Simulation summary

Compound  Symmetry  System  Theory  Remark  Result
HfZrO4  Pc  Sr on Hf's site, an ordered alloy  PBE0  -  metastable E(0/−) - E_VBM 1.74 eV; metastable E(−/2−) - E_VBM 1.39 eV
IrBrF₂  No. 12  -  r²SCAN+rVV10 shifted to the HSE06 gap  -  absorption threshold for vertical transitions at α = 1 μm⁻¹ 2.99 eV; calculated optical absorption onset relative to E_g 0.28 eV; absorption threshold for vertical transitions at α = 10 μm⁻¹ 3.66 eV; direct contribution to the absorption coefficient at 589 nm 0.00 per μm; maximum theoretical PV efficiency for a 0.5-micrometer-thick absorber (direct absorption only) 4.8 %
B19 TiAu  No. 51  -  r²SCAN  -  bulk elastic modulus 145 GPa
Pt₃Pd₃Ag₃In₂Si  No. 35  -  LDA  -  N(E) within ~0.4 eV of E_F 0.332 states/eV per atom
CsYGe₂Cl₈  No. 2  -  r²SCAN+rVV10  -  average Bader charge of Cs 0.89 e; average Bader charge of Y 2.18 e; average Bader charge of Ge 1.16 e; average Bader charge of Cl -0.67 e
Cd₂Hg₂SSe₃  No. 156  -  HSE06  without LO-TO splitting  highest optical phonon frequency at Γ 259 cm⁻¹
Fe₃IrPd₁₂ intermetallic  No. 123  -  r²SCAN  -  ρ × λ (worst axis) 15.5 ×10⁻¹⁶ Ω m²; spin polarization P of the electric current 52 %
Sc₅CS₄  No. 87  -  r²SCAN  -  elastic modulus c11 207 GPa; elastic modulus c12 56.5 GPa; elastic modulus c13 41.2 GPa; elastic modulus c33 260 GPa; elastic modulus c44 63.6 GPa; elastic modulus c66 67.4 GPa
ordered CdSe₀.₅Te₀.₅  No. 123  -  vdW-DF2  -  volume 28.7 Å3/atom
yttrium palladium silicide Y₂PdSi₂  No. 12  -  r²SCAN  -  net magnetic moment μ 0.12 μ_B/atom
In₄SiO₈  No. 12  under 16 GPa  r²SCAN  doubtful  harmonic average of the effective mass of holes over crystal directions 4.314 m_e
SrAs2O6  P63/mcm  holes  r²SCAN + spin-orbit coupling  The holes are so heavy that they may hop rather than move in bands, which the calculation assumes  peak thermoelectric power factor per relaxation time at 300 K 23 ×10¹⁰ W/(m K² s); peak thermoelectric power factor per relaxation time at 600 K 30 ×10¹⁰ W/(m K² s); peak thermoelectric power factor per relaxation time at 900 K 30 ×10¹⁰ W/(m K² s)